trigonal Cu2GaAlO4 in P-3m1 by HSE06 → unit cell volume (8 atoms) 83.76 Å³